Calculated properties

Task: estimate the PBEsol result for Pd2W (I4/mmm) (remark: doubtful: the cell is unstable against strain in DFT).
Answer: elastic tensor component C11 231.7 GPa, elastic tensor component C12 344.7 GPa, elastic tensor component C13 192.9 GPa, elastic tensor component C33 459.2 GPa and elastic tensor component C44 117.4 GPa

Task: estimate the PBE0 result for CsSCN (Pnma) (remark: from a calculation that gave no moduli).
Answer: elastic tensor component C11 17.5 GPa, elastic tensor component C12 4.6 GPa, elastic tensor component C13 11.1 GPa, elastic tensor component C33 21.0 GPa, elastic tensor component C44 0.4 GPa and elastic tensor component C66 1.9 GPa

Task: estimate the LDA result for SeF6 (Im-3m) (external pressure of 6 GPa).
Answer: elastic tensor component C11 201.7 GPa, elastic tensor component C12 17.43 GPa and elastic tensor component C44 -10.61 GPa

Q: What does PBEsol give for SnPd2Nb (Fm-3m) (remark: doubtful: the cell is unstable against strain in DFT)?
A: The elastic tensor component C11 is 163.5 GPa, the elastic tensor component C12 is 194.7 GPa and the elastic tensor component C44 is 80.83 GPa.

Q: What does MACE-MPA-0+D3(BJ) (machine-learned potential) give for LiCs2Sb (F-43m) (remark: doubtful: the cell is unstable against strain in DFT)?
A: The elastic tensor component C11 is 31.97 GPa, the elastic tensor component C12 is 13.74 GPa and the elastic tensor component C44 is -26.19 GPa.

Task: estimate the PBEsol result for ScY2Si6 (P6/mmm).
Answer: elastic tensor component C11 119.2 GPa, elastic tensor component C12 121.8 GPa, elastic tensor component C13 57.83 GPa, elastic tensor component C33 131.4 GPa and elastic tensor component C44 42.82 GPa

Q: What does PET-OMat-S (machine-learned potential) give for high-temperature cubic SnNi3 (remark: doubtful: the cell is unstable against strain in DFT)?
A: The elastic tensor component C11 is 145.1 GPa, the elastic tensor component C12 is 172.4 GPa and the elastic tensor component C44 is 99.70 GPa.

Q: What does PET-OMat-S (machine-learned potential) give for TaHfSi2 (P4/mmm) (remark: doubtful: the cell is unstable against strain in DFT)?
A: The elastic tensor component C11 is 107.2 GPa, the elastic tensor component C12 is 218.4 GPa, the elastic tensor component C13 is 124.2 GPa, the elastic tensor component C33 is 210.1 GPa and the elastic tensor component C44 is 39.56 GPa.

Q: What does PET-OMat-S (machine-learned potential) give for TiNb2TaC4 (P3m1) (remark: doubtful: the cell is unstable against strain in DFT)?
A: The elastic tensor component C11 is 241.7 GPa, the elastic tensor component C12 is 308.3 GPa, the elastic tensor component C13 is 83.43 GPa, the elastic tensor component C33 is 281.4 GPa and the elastic tensor component C44 is 95.02 GPa.

Q: What does PET-OMat-S (machine-learned potential) give for Ba2RbCsP2 (P-4m2)?
A: The elastic tensor component C11 is 30.32 GPa, the elastic tensor component C12 is 26.14 GPa, the elastic tensor component C13 is 13.36 GPa, the elastic tensor component C33 is 42.59 GPa and the elastic tensor component C44 is 0.25 GPa.

Task: estimate the PET-OMat-S (machine-learned potential) result for Cu3Ga3SeS5 (P31m).
Answer: elastic tensor component C11 -45.59 GPa, elastic tensor component C12 206.6 GPa, elastic tensor component C13 49.39 GPa, elastic tensor component C33 151.9 GPa and elastic tensor component C44 -47.20 GPa